monoclinic Sr<sub>3</sub>Al<sub>2</sub>As<sub>4</sub> (C2/c)
functional: PBEsol
unit cell volume (Z = 4): 946.5 Å³

Ti2O3 (C2/c)
functional: r2SCAN+U
unit cell volume (Z = 4): 216.8 Å³

hexagonal Pt<sub>2</sub>Si<sub>3</sub> (P6<sub>3</sub>/mmc)
functional: PBE
volume of the unit cell: 162.7 Å³
number of formula units Z: 2
volume per atom: 16.27 Å³

triclinic GdZn<sub>6</sub>Sn<sub>5</sub>Sb<sub>2</sub>As<sub>9</sub>S (P1)
functional: r2SCANh
volume of the conventional unit cell (24 atoms): 634.3 Å³
volume per atom: 26.43 Å³